BiSrK (#216); PBEsol; ΔE_f -0.64 eV/atom
LiPuBe2H8 (P-3); r²SCAN; ΔE_f -0.33 eV/atom
Y6C2AsS3 (#12); r²SCAN; ΔE_f -1.70 eV/atom
NiMnSc6 (#44); r²SCAN; ΔE_f -0.13 eV/atom
Al5N2As3 (#160); rev-vdW-DF2; ΔE_f -0.51 eV/atom
Ca2AgGa (Fm-3m); LDA; ΔE_f -0.42 eV/atom
AgRhSe2 (R-3m); r²SCAN; ΔE_f -0.36 eV/atom
Au2SrGeS2Se2 (#18); rSCAN (remark: doubtful: it includes the strain energy of another functional's geometry); ΔE_f -0.77 eV/atom
Cu3SrSO3 (#6); r2SCAN+D3(BJ)-ATM; ΔE_f -1.05 eV/atom
ZrMgSc6 (#123); r²SCAN; ΔE_f 0.05 eV/atom
Zn2Cu3Cd3Ba8 (#1); HSE06; ΔE_f -0.14 eV/atom
Sn2HfSiO8 (Cmm2); r²SCAN; ΔE_f -2.50 eV/atom
Ga2TeSe (Pnma), sheet, 1 layer; PET-OMat-S+D3(BJ) (machine-learned potential); ΔE_f -0.36 eV/atom
C24H16Cl2Cu2N2O2 (#2); r2SCAN+rVV10; ΔE_f -0.10 eV/atom
Ra2U2O7 (Cmcm); r2SCAN+U; ΔE_f -3.44 eV/atom
BiAg4Au5 (#156); BEEF-vdW; ΔE_f 0.11 eV/atom